Calculated properties

- Ag$_{2}$TeSe$_{2}$S (space group Cc, no. 9): r2SCAN + SOC (remark: The undoped crystal's own electrons and holes change the coefficient by 10 μV/K or more up to 10¹⁸ per cm³ at 600 K and up to 10¹⁹ at 900 K, and the second set's often at heavier doping and lower temperature too. Those values hang on the gap, and on giving electrons and holes the same relaxation time. r2SCAN usually makes a gap too narrow. HSE06 gives these bands a gap of 1.24 eV) Seebeck coefficient α at 600 K without doping -38 uV/K, Seebeck coefficient α at 900 K without doping 0 uV/K